First-principles data

## MnCu2SiS3Te (Cm)
r2SCAN+rVV10 results
remark: not the ground state
volume: 20 Å³ per atom